{"compound": "La2Te", "space_group": "I4/mmm", "method": "r2SCAN+rVV10", "electrons per atom (filled shells, Te 5p)": 4.2, "band centre from the Fermi level (filled shells, Te 5p) [eV]": -4.06}
{"compound": "Co2Mo", "space_group": "Immm", "system": "+3% equibiaxial strain in (001), other strain components zero", "method": "DFT-PBEsol", "lowest optical phonon at the zone centre (negative if imaginary) [cm⁻¹]": 128.4}
{"compound": "AcAu2In2", "space_group": "I4/mmm", "method": "DFT-r2SCAN", "volume [Å³/atom]": 25}
{"compound": "Ge3Si4Sn", "space_group": "Pm", "method": "DFT-HSE06", "formation energy [eV/atom]": 0.1}
{"compound": "BaFeO6Os", "space_group": "P312", "method": "r2SCAN+U", "magnetic moment [μB/atom]": 0.0}
{"compound": "cubic STO", "system": "substitutional Ni impurity at the Sr site, under the most favorable growth conditions for the defect", "method": "r2SCAN with HSE06 band edges", "remark": "The perfect crystal gains by a distortion that a defect or a carrier set off in another calculation, so it is probably unstable at 0 K, and these numbers are for the undistorted form", "formation energy with Fermi level at valence band top (charge +2) [eV]": -0.59, "formation energy with Fermi level at valence band top (charge +1) [eV]": 0.05, "formation energy with Fermi level at valence band top (charge 0) [eV]": 1.65, "formation energy with Fermi level at valence band top (charge -1) [eV]": 4.49, "formation energy with Fermi level at valence band top (charge -2) [eV]": 8.15}
{"compound": "NiRu2Ti", "space_group": "P4/mmm", "method": "DFT-HSE06", "calculated band gap [eV]": 0.0}
{"compound": "BaN2Ti", "space_group": "P4/nmm", "system": "T = 600 K", "method": "DFT-r2SCAN", "lattice thermal conductivity (a) [W/(m K)]": 5.3, "lattice thermal conductivity (b) [W/(m K)]": 5.3, "lattice thermal conductivity (c) [W/(m K)]": 3.5}
{"compound": "Ag3BO3", "space_group": "R-3c", "method": "DFT-r2SCAN", "field gradient Vzz (O) [×10²¹ V/m²]": -7.48, "field gradient's asymmetry (O)": 0.41, "quadrupole coupling size (O) [MHz]": 4.63, "highest NQR line (O) [MHz]": 1.35}
{"compound": "AuCrSnS3", "space_group": "Cmcm", "method": "DFT-r2SCAN", "elastic constant (C11) [GPa]": 102, "elastic constant (C12) [GPa]": 39.0, "elastic constant (C13) [GPa]": 25.3, "elastic constant (C22) [GPa]": 79.1, "elastic constant (C23) [GPa]": 53.8, "elastic constant (C33) [GPa]": 172}
{"compound": "Br6MnRb2Sn", "space_group": "Fm-3m", "method": "r2SCAN+U+rVV10 shifted to the HSE06 gap", "refractive index at long wavelengths": 2.02, "electronic permittivity": 4.07, "refractive index at 589 nm": 2.14, "Abbe number": 9.4, "onset of direct absorption at 1 per μm [eV]": 3.00, "calculated onset above band gap [eV]": 0.30}
{"compound": "O0.6667Zr0.1667Si0.1667 glass", "system": "substitutional Sb impurity at the Si site", "method": "DFT-HSE06", "remark": "this method missed its lab check; a learned potential made the glass", "standard deviation over sites of the vertical level above valence band (charge +1 to 0) [eV]": 0.21, "standard deviation over sites of the vertical level above valence band (charge 0 to +1) [eV]": 0.47, "standard deviation over sites of the vertical level above valence band (charge 0 to -1) [eV]": 0.46, "standard deviation over sites of the vertical level above valence band (charge -1 to 0) [eV]": 0.23}
{"compound": "potassium thioarsenate (K3AsS4)", "space_group": "Pnma", "system": "(001) surface plane, outermost layer a half-occupied layer of S, subsurface 2 K, KS, 2 S, As, As, 2 S, KS, 2 K and 2 S, from the bulk band edges", "method": "r2SCAN+rVV10", "surface ionization energy [eV]": 4.7}
{"compound": "BiO3Sr", "space_group": "P21/c", "system": "O vacancy, defect on 4e at 0.23, 0.69, 0.45, at the chemical potentials of the phases the host would decompose to", "method": "r2SCAN with HSE06 band edges", "remark": "further charges may be stable", "formation energy with Fermi level at valence band top (charge +2) [eV]": -0.03, "formation energy with Fermi level at valence band top (charge 0) [eV]": 1.08, "formation energy with Fermi level at valence band top (charge -2) [eV]": 3.39}
{"compound": "V4O7F5", "space_group": "C2", "method": "DFT-HSE06", "sizes of the largest moments within atomic spheres (V) [μB]": 0.39}
{"compound": "Ga3InAsSb2P", "space_group": "Pm", "method": "DFT-PBEsol", "remark": "without LO-TO splitting", "highest zone-center phonon [cm-1]": 338}
{"compound": "CsNpSF2", "space_group": "Cmcm", "method": "DFT-r2SCAN", "nearest neighbours (Np–F) [Å]": 2.24, "nearest neighbours (Np–S) [Å]": 2.88, "nearest neighbours (Cs–F) [Å]": 2.97}
{"compound": "zinc-blende GaSb", "space_group": "F-43m", "method": "r2SCAN+rVV10", "band centre from the valence band top (filled shells, Sb 5p) [eV]": -3.07}
{"compound": "arsenopyrite-type rhodium diphosphide", "space_group": "P21/c", "method": "v2-sregTM", "median energy of the optical transitions [eV]": 3.359}
{"compound": "AgInMg2Se4", "space_group": "Cm", "system": "substitutional Al impurity at the Mg site, 2a site, fractional coordinates 0.74, 0, 0.09, growth limit where the defect forms most readily", "method": "r2SCAN+rVV10 with HSE06 band edges", "formation energy with Fermi level at valence band top (charge +1) [eV]": -0.40, "formation energy with Fermi level at valence band top (charge 0) [eV]": 0.73, "formation energy with Fermi level at valence band top (charge -1) [eV]": 2.66}
{"compound": "AsHfKO5", "space_group": "C2/c", "method": "r2SCAN+SOC", "r2SCAN gap with the coupling [eV]": 3.74}
{"compound": "AuMgZn4", "space_group": "Cmcm", "method": "DFT-r2SCAN", "absorption of a small sphere in water (400 to 700 nm) [μm²/μm³]": 8.3, "absorption of a small sphere in water (700 to 1350 nm) [μm²/μm³]": 2.1}
{"compound": "O0.5714In0.1429Ga0.1429Zn0.1429 glass", "system": "substitutional Sn impurity at the In site, mean over sites, Fermi level at the valence band's top, against grey Sn and tetragonal In", "method": "DFT-r2SCAN", "remark": "the same calculation in HSE06 failed its lab check; a learned potential made the glass", "formation energy (charge +1) [eV]": -1.22, "formation energy (charge -1) [eV]": 3.07}
{"compound": "Ba3BN3", "space_group": "P4/mmm", "system": "holes", "method": "HSE06+SOC", "highest power factor over relaxation time (300 K) [×10¹⁰ W/(m K² s)]": 16, "highest power factor over relaxation time (600 K) [×10¹⁰ W/(m K² s)]": 53, "highest power factor over relaxation time (900 K) [×10¹⁰ W/(m K² s)]": 90}
{"compound": "C18H13BrO2S", "space_group": "P21", "method": "r2SCAN+rVV10", "electron effective mass [m_e]": 29.00}
{"compound": "delta-WN", "space_group": "P-6m2", "system": "+1.8% shear strain between [1-100] and [11-20]", "method": "DFT-r2SCAN", "lowest optical phonon at the zone centre (negative if imaginary) [cm⁻¹]": 462.1}
{"compound": "IrSi2Ta2", "space_group": "C2/m", "method": "DFT-r2SCAN", "mean Bader charge (Ta) [e]": 1.18, "mean Bader charge (Ir) [e]": -2.15, "mean Bader charge (Si) [e]": -0.10}
{"compound": "Br6CdHg2", "space_group": "C2/m", "method": "r2SCAN+rVV10", "calculated band gap [eV]": 2.4}
{"compound": "Ga3Mg2Mn", "space_group": "Cmcm", "method": "DFT-r2SCAN", "mean Bader basin volume (Mg) [Å³]": 6.8, "mean Bader basin volume (Mn) [Å³]": 17.2, "mean Bader basin volume (Ga) [Å³]": 23.6}
{"compound": "Br7Na3Ru", "space_group": "Cm", "method": "r2SCAN+rVV10 shifted to the HSE06 gap", "refractive index at long wavelengths": 2.00, "electronic permittivity": 4.00, "refractive index at 589 nm": 2.24, "birefringence at long wavelengths": 0.114, "birefringence at 589 nm": 0.198, "onset of direct absorption at 1 per μm [eV]": 1.72}
{"compound": "Cd2Cs2S3", "space_group": "C2/m", "method": "r2SCAN+rVV10", "energy above hull [meV/atom]": 29, "cohesive energy [eV/atom]": 3.02, "density [g/cm³]": 4.52}
{"compound": "I4/mmm TiAl3(112) on P21/c TaON(100)", "method": "r2SCAN+rVV10", "remark": "this method failed a lab check: work of separation", "work of separation [J/m²]": 2.08}